Crystal  Symmetry  Theory  Result
Ca2Mn3AgGe4  C222, no. 21  SevenNet-l3i5 (machine-learned potential)  unit cell volume 374.0 Å³; number of formula units Z 2
Zr4PtAu  P4/mmm, no. 123  SOGGA  unit cell volume (Z = 1) 118.9 Å³
TaW3Si8  Cmmm  PET-OMAD-S (machine-learned potential)  unit cell volume (24 atoms) 326.8 Å³
InAlN2  P3m1  PBEsol  unit cell volume (4 atoms) 51.66 Å³
ordered Ca4NPTe0.5Se0.5  Amm2, no. 38  PBEsol  unit cell volume 638.7 Å³; number of atoms in the cell 28
Ti4IrAg  P4/mmm, no. 123  r²SCAN+SOC  unit cell volume (6 atoms) 97.72 Å³
TiBeSi  P63/mmc  r2SCAN  unit cell volume (12 atoms) 151.1 Å³
Zr3Se5  P-1, no. 2  r²SCAN+rVV10  unit cell volume 768.6 Å³; number of atoms in the cell 32; volume per atom 24.02 Å³
Li2BaO2  P-3m1, no. 164  PBEsol  unit cell volume (5 atoms) 67.56 Å³
Ni2Si3  P6_3/mmc, no. 194  PBEsol  unit cell volume 127.7 Å³; number of formula units Z 2
InAsTe3  Cmc2_1, no. 36  r²SCAN+rVV10  unit cell volume 606.2 Å³; number of formula units Z 4
D024 TiPd3  -  r²SCAN-L  unit cell volume (16 atoms) 240.6 Å³; volume per atom 15.04 Å³
α-MnTe  P63/mmc  r2SCAN  unit cell volume 97.88 Å³; number of atoms in the cell 4
Ca2LaZn3  P4/mmm, no. 123  r2SCAN  unit cell volume 151.0 Å³; number of atoms in the cell 6; volume per atom 25.16 Å³
Sr2InBiO2Te3  Cm, no. 8  r2SCAN  unit cell volume (Z = 2) 508.3 Å³; volume per atom 28.24 Å³
Ti3CrAl2  Cmmm, no. 65  r2SCAN  unit cell volume 365.3 Å³; number of formula units Z 4
TaIr  I4_1/amd, no. 141  HISS  unit cell volume 125.5 Å³; number of formula units Z 4
Ga2Te3  Cc, no. 9  r²SCAN+rVV10  unit cell volume 626.6 Å³; number of atoms in the cell 20
W3Mo  P2/m  PET-OMAD-S (machine-learned potential)  unit cell volume 62.48 Å³; number of formula units Z 1
Au2PbSb2  Cmcm, no. 63  PET-MAD-S 1.6 (machine-learned potential)  unit cell volume 612.8 Å³; number of atoms in the cell 20
alpha-B2O3  -  HSE06  unit cell volume 143.1 Å³; number of atoms in the cell 15; volume per atom 9.540 Å³
YMo19O59  P1, no. 1  r²SCAN+U  unit cell volume (79 atoms) 1103 Å³
RbCaF3  I4/mcm, no. 140  r2SCAN  unit cell volume 349.8 Å³; number of atoms in the cell 20; volume per atom 17.49 Å³
NaSbS2  C2/m, no. 12  PBEsol  unit cell volume (Z = 4) 357.5 Å³